{"compound": "Mn2Ni", "space_group": "I41/amd, tetragonal", "method": "r2SCAN meta-GGA", "reflectivity at 450 nm [%]": 57, "reflectivity at 550 nm [%]": 57, "reflectivity at 633 nm [%]": 59, "reflectivity at 650 nm [%]": 59}
{"compound": "ordered Sn0.5Ge0.5Se", "space_group": "R3m, rhombohedral", "system": "temperature: 300, bands: hse06, carriers: holes, doping: 19", "method": "strained cells' stresses (r2SCAN+rVV10)", "P-wave modulus M as provided to AMSET [GPa]": 67}
{"compound": "Hf2S2SeTe", "space_group": "P3m1, trigonal", "method": "BEEF-vdW", "density of states N(E) averaged over approximately E_F ± 0.2 eV [states/eV per atom]": 0.245}
{"compound": "LiUO2(BO3)", "space_group": "P21/c", "method": "r2SCAN meta-GGA", "shear modulus of elasticity [GPa]": 34.7, "Young's modulus E [GPa]": 89.0, "Poisson's coefficient ν": 0.28, "mass density [g/cm^3]": 5.52, "bulk modulus (K) [GPa]": 62.9, "universal anisotropic index": 2.1}
{"compound": "SrRu2B2", "space_group": "I4/mmm, tetragonal", "method": "r2SCAN meta-GGA", "energy below which phonons contribute half of the electrical resistivity at 77 K [meV]": 12}
{"compound": "NiPdSi2", "space_group": "P21/m, monoclinic", "system": "Ti at infinite dilution", "method": "r2SCAN meta-GGA", "remark": "it replaces Ni; with a chemical potential of -0.87 eV for the replaced atom", "dissolution energy from the elemental solute [eV]": -0.18}
{"compound": "Ca2AuGa", "space_group": "Fm-3m, cubic", "method": "PET-OMat-S (machine-learned potential)", "min. optical phonon freq. at Γ (imag. as negative) [cm⁻¹]": 63.74}
{"compound": "ordered In0.25Al0.75N", "space_group": "Cm, monoclinic", "system": "Mn on the In site", "method": "r2SCAN with HSE06 band edges", "ZPL of the conduction-band-to-defect transition (initial charge state +1) [eV]": 1.95}